Simulation summary

Crystal; Space group; Case; Functional; Result
Rb2ZnH4; Pnma, No. 62; Zn_i; DD-RSH-CAM; "transition level above valence band (+2/+1) 3.46 eV; transition level below conduction band (+2/+1) 3.42 eV; transition level above valence band (+1/0) 3.76 eV; transition level below conduction band (+1/0) 3.11 eV; transition level above valence band (0/-1) 5.75 eV; transition level below conduction band (0/-1) 1.13 eV"
CaFe(SO4)2; C2/m, No. 12; -; r²SCAN+U; largest spin moment within a sphere 3.51 μB